Computed values

## In2Ga4Te5Se (Cm)
r2SCAN+D3(BJ) results
cell volume: 754.7 Å³
number of formula units Z: 2